Simulation summary

At the r2SCAN+rVV10 level, Tl2BiAuBr6 (space group P1) shows a me* of 0.86 m0.

At the r2SCAN level, ScMo3 (space group Immm) shows a formation energy from the elements of 0.1 eV atom⁻¹.